First-principles data

ScZr4S8 (space group R-3m)
functional: r2SCAN
unit cell volume (hexagonal axes): 832.7 Å³
number of formula units Z: 3

CaGeS2O8 (space group R-3m)
functional: r2SCAN
unit cell volume (hexagonal axes): 435.4 Å³
number of atoms in the cell: 36

KInSn2 (space group I-42d)
functional: r2SCAN
unit cell volume: 1037 Å³
number of formula units Z: 8

Na2PbSnCl6 (space group R3)
functional: r2SCAN
unit cell volume (hexagonal axes): 860.1 Å³
number of atoms in the cell: 30

zinc-blende SiGe (space group F-43m)
functional: GFN1-xTB (tight binding)
unit cell volume (8 atoms): 185.2 Å³

Cd2Zn4S3Se3 (space group P3m1)
functional: LDA
unit cell volume (Z = 1): 262.2 Å³

InAl3BAs5 (space group R3m)
functional: PBEsol
unit cell volume (hexagonal axes, Z = 3): 663.0 Å³
volume per atom: 22.10 Å³

NiCu2Al (space group F-43m)
functional: vdW-DF-C09
unit cell volume: 185.9 Å³
number of atoms in the cell: 16

TaSi3CGe3 (space group Cm)
functional: GFN1-xTB (tight binding)
unit cell volume: 304.0 Å³
number of formula units Z: 2

GaAlTe3 (space group Cmc2_1)
functional: rVV10
unit cell volume: 608.0 Å³
number of atoms in the cell: 20
volume per atom: 30.40 Å³

Sr2Au2SSeF2 (space group P4mm)
functional: PBEsol
unit cell volume (Z = 1): 149.2 Å³

InGa2As3 (space group C222_1)
functional: GFN1-xTB (tight binding)
unit cell volume: 580.5 Å³
number of atoms in the cell: 24